formula	symmetry	case	theory	result	expt.
fluorite-type CoSi2	Fm-3m, #225	[110] axis strained uniaxially by -1%	GFN1-xTB (tight binding)	softest optical mode frequency at q = 0 (negative if unstable) 302.8 cm^-1	-
ordered Mg0.5Zn0.5Se	P3m1, #156	-	DFT-LDA	softest optical mode frequency at q = 0 (negative if unstable) 51.12 cm^-1	-
Sr2TiNbS6	P4/mmm, #123	-	SevenNet-0 (machine-learned potential)	softest optical mode frequency at q = 0 (negative if unstable) -84.51 cm^-1	-
D022 TiAl3	-	at a pressure of 3 GPa	GGA-PBEsol	softest optical mode frequency at q = 0 (negative if unstable) 211.0 cm^-1; 300 K lattice-scattering resistivity in the basal plane 8.958 μΩ·cm; phonon-limited resistivity along the c axis at 300 K 9.645 μΩ·cm; electron-phonon coupling constant λ 0.154; electron mean free path at 300 K 16.44 nm	TiAl3 (I4/mmm): resistivity = 20 μΩ cm (film, approximate value)